DFT results

r²SCAN run on In9Cu2Sr3 in No. 71 finished: Cu–In nearest-neighbor distance = 2.71 angstrom, distance between nearest indium atoms = 2.92 angstrom, Sr–In nearest-neighbor distance = 3.47 angstrom
r²SCAN run on VRu2Ge in No. 225 finished: calculated density = 10.10 g/cc, signed distance to the hull of all other phases (positive above) = -76 meV atom⁻¹, cohesive energy (E_coh) = 5.71 eV atom⁻¹, D(EF) = 0.65 per eV per atom
r²SCAN run on GaRh3Y2Si4 in No. 115 finished: ε2 at 3 eV excluding the intraband (Drude) term = 12, ε2 at 5 eV excluding the intraband (Drude) term = 8.4
r2SCAN+rVV10 run on Ca5MgSe6 in C2/m, at 600 K finished: frequency at 50% cumulative lattice thermal conductivity = 58 cm^-1, frequency at 90% cumulative lattice thermal conductivity = 126 cm^-1
r²SCAN run on a-ZrO2-Nb2O5-Al2O3 (16.5 mol% Nb2O5 and 10.1 mol% Al2O3, balance ZrO2) (remark: a learned potential made the glass) finished: zero-frequency dielectric constant = 20.264
r2SCAN with HSE06 band edges run on strontium scandate in No. 62, Mg_Sc center, crystallographic site 4c, frac. coords. [0.07, 0.25, 0.39] finished: unpaired electron count at charge +1 = 0.00, unpaired electron count at charge 0 = 1, unpaired electron count at charge -1 = 0.00
HSE06 run on Ba2CmMoO6 in No. 2 finished: computed band gap = 1.17 eV
r²SCAN run on Al3LaCaO7 in No. 4, (100)-oriented surface, terminated by Ca over a half-occupied layer of La and 2 O, from the bulk band edges finished: E_vac − E_VBM = 3.59 eV
r²SCAN run on Cu2ScLaSi2 in No. 164 finished: B0 = 100 GPa
r2SCAN+rVV10 shifted to the HSE06 gap run on gallium telluride in No. 12 finished: n(589 nm, E ⊥ ab) = 3.35, refractive index nb at 589 nm = 3.41, refractive index na at 589 nm = 3.59
r2SCAN+rVV10 run on C4H11NO4 in Pca21 finished: E above hull = 275 meV atom⁻¹, cohesive energy (E_coh) = 4.08 eV atom⁻¹, calculated density = 1.46 g/cc
r2SCAN+rVV10 run on BiKrF7 in P21/c finished: effective mass of electrons = 3.40 m_0
r²SCAN run on BaPd2Zn9 in I41/amd finished: ε2 at 0.5 eV excluding the intraband (Drude) term = 144, ε2 at 0.75 eV excluding the intraband (Drude) term = 75, ε2 at 1 eV excluding the intraband (Drude) term = 41, ε2 at 1.25 eV excluding the intraband (Drude) term = 30, ε2 at 1.5 eV excluding the intraband (Drude) term = 26, ε2 at 2 eV excluding the intraband (Drude) term = 18
HSE06 run on Ti2Sn2Te3SSe4 in P1, +3.6% shear strain between [010] and [001] finished: mean distance to the closest neighbouring atom = 2.441 angstrom, minimum distance from S to its nearest neighbors = 2.263 angstrom, longest S bond length in the first coordination shell = 2.428 angstrom
r2SCAN+rVV10 run on AlSb(110) (F-43m)/Gd2O3(110) (Ia-3) finished: interface separation energy = 0.793 J m-2, shortest distance across the interface = 1.76 angstrom, dipole potential step across the interface = 2.33 eV
G0W0@r2SCAN run on TaTi5Hf5CoCa4O28 in No. 1 finished: computed difference between the direct and fundamental G0W0 band gaps without excitonic effects = 0.02 eV
MACE-MPA-0 (machine-learned potential) run on RuInTlH6 in No. 149 finished: Hill shear modulus = 18.10 GPa, Young's modulus (Voigt–Reuss–Hill average) = 48.07 GPa, single-crystal elastic constant C11 = 107.4 GPa, single-crystal elastic constant C12 = 61.46 GPa, single-crystal elastic constant C13 = 19.36 GPa, single-crystal elastic constant C33 = 52.40 GPa
r²SCAN run on MgPt4Ge2 in P42/mnm finished: DOS(EF) (with SOC) = 0.47 per eV per atom
PBEsol+U run on MnSnRuO6 in P42nm finished: largest longitudinal component of the piezoelectric stress tensor in any direction = 0.22 C/m², maximum d33 over all directions = 0.7 pC/N, highest shear-mode piezoelectric charge coefficient = 1.6 pC/N, absolute hydrostatic piezoelectric constant dh = 0.6 pC/N, maximum longitudinal g coefficient = 4.6 mV m/N, highest electromechanical coupling constant K² (thickness mode) = 0.1 %
r²SCAN run on BaMg2FeH8 in P-3m1 finished: root-mean-square displacement of Ba along one axis at 298 K = 0.090 angstrom, root-mean-square displacement of Mg along one axis at 298 K = 0.093 angstrom, root-mean-square displacement of Fe along one axis at 298 K = 0.072 angstrom, root-mean-square displacement of H along one axis at 298 K = 0.158 angstrom
HSE06 run on Pb3Na6P4S16 in No. 160 finished: computed direct band gap = 3.30 eV, computed band gap in the presence of spin-orbit coupling = 2.88 eV, computed minimum vertical band gap in the presence of SOC = 2.91 eV; vs measured: Pb3Na6P4S16 (β, cubic): band gap = 2.57 eV
r2SCAN+rVV10 with HSE06 band edges run on SnHg2Rb2Te4 in No. 12, La_Hg center, under the most favorable growth conditions for the defect finished: defect formation energy at the valence band maximum (q = +1) = 0.38 eV, defect formation energy at the valence band maximum (q = 0) = 1.12 eV
r²SCAN run on InYLa4 in No. 11 finished: elastic stiffness constant C44 = 17.4 GPa, elastic stiffness constant C55 = 17.1 GPa, elastic stiffness constant C66 = 19.4 GPa, elastic stiffness constant C15 = -6.8 GPa, elastic stiffness constant C25 = 3.8 GPa, elastic stiffness constant C35 = 0.4 GPa
r2SCAN+rVV10 run on WVSe2S2 in No. 187, temp. 300 K finished: 3rd-order/2nd-order force ratio in percent for thermal displacements with classical statistics = 13, 100 × τ_4ph⁻¹/τ_total⁻¹ for heat-carrying modes = 4, Wigner coherence term as a percentage of total κL = 0.00
SevenNet-0 (machine-learned potential) run on SnCaO2 in No. 59 finished: V/N = 20.3 Å³/atom
r2SCAN with HSE06 band edges run on Mg5Se4S in Immm, Mg vacancy, site 2a at 0 0 0 (remark: further charges may be stable) finished: PL FWHM (300 K, electron capture, initial charge -1) = 0.41 eV
r²SCAN run on strontium disulfate in No. 2 finished: ω_max = 1348 cm^-1, highest zone-center longitudinal optical phonon frequency = 1348 cm^-1, average phonon frequency ⟨ω⟩ = 500 cm^-1, Debye temp. (from avg. phonon frequency) = 960 K, largest gap in the phonon spectrum = 249 cm^-1, energy of zero-point lattice vibrations = 93.0 meV atom⁻¹
r²SCAN run on Pt4HfMgSi2 in No. 38 finished: frequency of the uppermost Hf NQR line = 150 MHz
r2SCAN+rVV10 run on Bi3Y in No. 25 finished: L* = 81, a* (CIELAB colour) = 0.00, b* coordinate in CIELAB colour space = -1, chroma (C*ab) = 1
r²SCAN run on Ta2Rh3Zn in P-3m1 finished: unscreened plasma energy of the conduction electrons = 2.65 eV, energy of the lowest plasmon mode = 15.88 eV, solar absorptance of an opaque sample = 42 %, light transmittance τv of a 10 nm layer = 24 %, energy width ΔE of the hyperbolic window = 0.00 eV, average interband ε₂ between 800 and 2500 nm = 52
r²SCAN run on HfCr3Cu2S8 in No. 53, temp. 300 K finished: wavenumber below which modes carry 50% of the heat in a polycrystal with 100 nm grains = 52 cm^-1, wavenumber below which modes carry 90% of the heat in a polycrystal with 100 nm grains = 157 cm^-1
r²SCAN run on CdNi4Yb in No. 216, (100)-oriented surface, terminated by a half-occupied layer of Yb over 2 Ni finished: displacement of surface ytterbium atoms away from the middle of the slab = -0.03 angstrom